1. Mg₃Zn₂Sn (P4/mmm, No. 123): r2SCAN wavelength (dip in reflectance) 560 nm, reflectance (dip in reflectance) 72 %
2. CaPbMgO4 (Imma): r2SCAN energy above hull 65 meV/atom, cohesive energy 4.75 eV/atom, density 5.73 g/cm³, formation energy with spin-orbit coupling -2.152 eV/atom
3. ZrTa₂B₆ (P6/mmm, No. 191): r2SCAN bulk modulus 291 GPa
4. ScMn₆AlGe₅ (P-6m2, No. 187): r2SCAN plasma frequency 1.66 eV, rms Fermi velocity 1.92 ×10⁵ m/s, resistivity times mean free path 35.7 ×10⁻¹⁶ Ω m², lowest plasma frequency 1.35 eV, highest plasma frequency 1.80 eV, resistivity times mean free path along best axis 29.8 ×10⁻¹⁶ Ω m²
5. ScSbO₄ (Cmmm, No. 65): LMBJ mean electron effective mass 0.45 m_e
6. ZnBeTe₂ (I-42d, No. 122), holes: r2SCAN+SOC Seebeck coefficient at 900 K (doping 1e+18 per cm³) 604 μV/K, Seebeck coefficient at 900 K (doping 1e+19 per cm³) 407 μV/K, Seebeck coefficient at 900 K (doping 1e+20 per cm³) 219 μV/K, Seebeck coefficient at 900 K (doping 1e+21 per cm³) 85 μV/K
7. DyVB₄ (Pbam, No. 55): r2SCAN plasma frequency 1.85 eV, rms Fermi velocity 2.82 ×10⁵ m/s, resistivity times mean free path 43.9 ×10⁻¹⁶ Ω m², lowest plasma frequency 1.47 eV, highest plasma frequency 2.26 eV, resistivity times mean free path along best axis 33.4 ×10⁻¹⁶ Ω m²
8. ScNaS₂ (R-3m, No. 166): PBEsol calculated smallest direct gap 1.271 eV